## monoclinic KLaSiSe4 in P2_1, #4
r2SCAN+rVV10 results
net magnetic moment: 0.00 μB per formula unit

## monoclinic KNaCoO3 in C2/c, #15
r2SCAN+U results
total spin moment: 0.00 μB per formula unit

## trigonal BaZnSnSe4 in P3_1, #144
r²SCAN results
total magnetic moment: 0.00 μB per formula unit

## rhombohedral BaNi2P2O8 in R-3, #148
GAM results
remark: other calculations of this phase find no net moment
total spin moment: 4.00 μB/formula unit